DFT results

optB88-vdW run on tantalum pentoxide (space group Cmmm, no. 65) finished: unit cell volume = 193.2 Å³, number of atoms in the cell = 14
hybrid DFT (HSE06) run on B2 NdHg (remark: doubtful: the run may have ended in a false, metastable or unconverged electronic or spin state) finished: unit cell volume = 61.43 Å³, number of formula units Z = 1
hybrid DFT (HSE06) run on Na2LaYF8 (space group I-4, no. 82) finished: unit cell volume = 349.4 Å³, number of atoms in the cell = 24
DFT (r2SCAN) run on RbCrS2 (space group R-3m, no. 166) finished: unit cell volume (hexagonal axes, 12 atoms) = 259.4 Å³, volume per atom = 21.62 Å³